Calculated properties

hexagonal V₄SnC₂Sb in P-6m2 was studied in r2SCAN, where its 3d orbital population per V atom (occupied states) equals 3.9, its centre of gravity of the occupied V 3d states with respect to the Fermi energy equals -2.53 eV, its 5s orbital population per Sn atom (occupied states) equals 1.4, its centre of gravity of the occupied Sn 5s states with respect to the Fermi energy equals -7.84 eV, its 5p orbital population per Sn atom (occupied states) equals 2.8 and its centre of gravity of the occupied Sn 5p states with respect to the Fermi energy equals -3.81 eV.